Simulation summary

Pt2Pd2GeSi3 [Pm] was studied in PBE, where its volume of the conventional unit cell equals 125.0 Å³ and its number of atoms in the cell equals 8. RbLiBe2Cl6 [C2/c] was studied in PBE, where its volume of the conventional unit cell equals 1120 Å³, its number of formula units Z equals 4 and its volume per atom equals 28.01 Å³. hcp Pb [P63/mmc] was studied in PBEsol, where its volume of the conventional unit cell (2 atoms) equals 59.73 Å³. Within mBEEF, Mg3Y2Zr [P4/mmm] is found to have a volume of the conventional unit cell (6 atoms) of 152.5 Å³. Ba2ZrTiSe6 [Fm-3m] was studied in TM, where its volume of the conventional unit cell equals 1075 Å³ and its number of formula units Z equals 4. Within r2SCANh, hexagonal BaTiO3 [P63/mmc] is found to have a volume of the conventional unit cell (30 atoms) of 393.3 Å³ and a volume per atom of 13.11 Å³. Within EAM (force field), TiAlCo2 [P4/mmm] is found to have a volume of the conventional unit cell (Z = 1) of 55.49 Å³. Within r²SCAN, Ca2CuAu3Zn4 [P-4m2] is found to have a volume of the conventional unit cell of 191.8 Å³ and a number of atoms in the cell of 10. RbCuVN2 [P-4m2] was studied in PET-OMat-S (machine-learned potential), where its volume of the conventional unit cell equals 82.04 Å³ and its number of formula units Z equals 1. CrB-type nickel monoboride was studied in PBEsol, where its volume of the conventional unit cell (8 atoms) equals 62.76 Å³. Within GAM, TaTiCo6 [I4mm] (remark: doubtful) is found to have a volume of the conventional unit cell of 193.8 Å³ and a number of atoms in the cell of 16. Y3Sc3FeSb2 [Amm2] was studied in PET-OMat-S (machine-learned potential), where its volume of the conventional unit cell equals 441.7 Å³ and its number of atoms in the cell equals 18.